| crystal | space group | method | result |
|---|---|---|---|
| Sn2Zr | Fddd | r2SCAN meta-GGA | unit cell volume (Z = 8) 546.7 Å³ |
| NbTaLi2O6 | R3 | r2SCAN meta-GGA | cell volume V (hexagonal axes) 316.2 Å³; number of atoms in the cell 30 |
| RhNiAgIn3 | Amm2 | DFT (PBEsol) | volume of the conventional unit cell 200.9 Å³; number of formula units Z 2 |
| stannite-type CdCu2SiTe4 | - | PET-MAD-S 1.6 (machine-learned potential) | unit cell volume (16 atoms) 448.8 Å³ |
| Ta4W2Mo3 | P-3m1 | PET-OMAD-S (machine-learned potential) | volume of the unit cell 147.0 Å³; number of atoms in the cell 9; volume per atom 16.34 Å³ |
| Sn7Ir5 | I4mm | PET-OMAD-S (machine-learned potential) | unit cell volume 472.4 Å³; number of formula units Z 2; volume per atom 19.68 Å³ |
| AlCd2AgTe4 | Amm2 | r2SCAN meta-GGA | conventional cell volume 1057 Å³; number of formula units Z 4; volume per atom 33.03 Å³ |
| Ti3ZrN4 | I4/mmm | PET-MAD-S 1.6 (machine-learned potential) | unit cell volume (16 atoms) 164.5 Å³ |
| Al3InN4 | Cm | DFT (PBEsol) | volume of the conventional unit cell (16 atoms) 186.1 Å³ |
| GeCu2O4 | Fddd | HISS | unit cell volume (56 atoms) 594.7 Å³ |
| AuCs4Cl3 | Pm-3m | N12-SX | volume of the conventional unit cell (8 atoms) 359.9 Å³; volume per atom 44.99 Å³ |
| Au4Ta | I4/mmm | HISS | cell volume 173.9 Å³; number of formula units Z 2 |
| alpha-Fe | - | r2SCAN meta-GGA | cell volume V (2 atoms) 23.48 Å³ |
| TcK2Cl6 | Fm-3m | r2SCAN meta-GGA | unit-cell volume 956.2 Å³; number of formula units Z 4 |
| ScYCSe | P-6m2 | HISS | unit-cell volume 145.2 Å³; number of atoms in the cell 8 |
| PdCaO3 | Cmcm | MACE-MPA-0 (machine-learned potential) | conventional cell volume (Z = 4) 232.1 Å³ |